- ScTi2Co2 intermetallic [I4/mmm, no. 139]: r2SCAN unscreened Drude plasma frequency ħω_p 3.43 eV, smallest principal value of unscreened ħω_p 3.29 eV, first (lowest) plasmon energy 13.02 eV, solar absorptivity of the opaque material 45 %, VLT (10 nm film) 20 %, hyperbolic window width 0.00 eV
- LaMn2Si2B [P4/mmm], (101) surface, ending in half a plane of MnB over Si: r2SCAN magnetization integrated within the sphere around each topmost Mn atom 3.07 μB
- BiNbNiSe3 [P21/m]: r2SCAN plasma energy 2.41 eV, RMS Fermi velocity 3.75 ×10⁵ m/s, product of resistivity and mean free path 34.2 ×10⁻¹⁶ Ω m², lowest plasma frequency ω_p 1.72 eV, max. plasma freq. 3.13 eV, electrical resistivity times electron mean free path (ρ·λ) for transport along the best axis 22.2 ×10⁻¹⁶ Ω m²
- sodium lithium neptunium selenide (NaLiNpSe3) [P2_1/m, no. 11]: r2SCAN+rVV10 conduction-band effective mass 12.00 mₑ
- beta-Si3N4, sulfur-on-nitrogen substitution (S(N)), 2c position, (x, y, z) = (1/3, 2/3, 0.25): HSE06 transition level (+/-) above E_v 3.93 eV, transition level (+/-) below E_c 1.84 eV
- Zr2Zn2GaAl intermetallic [P-6m2, no. 187]: r2SCAN unit-cell parameter a 4.293 Å, cell parameter along the c axis 6.481 Å, ρ 6.581 g/cm³, mean nearest-neighbour distance 2.639 Å, shortest nearest-neighbor distance 2.478 Å
- BaVSbO6 [P312, no. 149]: PBEsol+U relative permittivity ε_r (electronic contribution, averaged over directions) 4.491, mean long-wavelength refractive index 2.119
- Ba4Pb2Zn4B14O31 [P1, no. 1]: r2SCAN shifted to the HSE06 gap long-wavelength refractive index 1.74, optical dielectric constant 3.02, refractive index at 589 nm 1.76, optical anisotropy Δn in the long-wavelength limit 0.076, optical birefringence at 589 nm 0.083, Abbe coefficient 45
- Hf3Ta2InGaSi [P2_1/m, no. 11], (0 0 1) surface: r2SCAN work function Φ 4.80 eV
- MgTiPtGa intermetallic [F-43m, no. 216]: r2SCAN ε″ (interband, 0.5 eV) 20, ε″ (interband, 0.75 eV) 20, ε″ (interband, 1 eV) 52, ε″ (interband, 1.25 eV) 31, ε″ (interband, 1.5 eV) 21, ε″ (interband, 2 eV) 15
- SrCo2AsN [Cmcm]: r2SCAN with spin–orbit coupling Co orbital moment for magnetization along the a axis 0.081 μB, orbital magnetic moment of cobalt with spins along c 0.077 μB
- C18H16Cl4N2O2 [P-1]: r2SCAN+rVV10 electron effective mass for density of states calculations 1.5 mₑ, effective conduction band density of states (300 K) 4.7e+19 per cm³, energy offset of the second conduction band from the first 1.54 eV, effective hole mass 2.6 mₑ, density-of-states mass m_d* for holes 6.2 mₑ, valence band effective density of states N_v at 300 K 3.9e+20 per cm³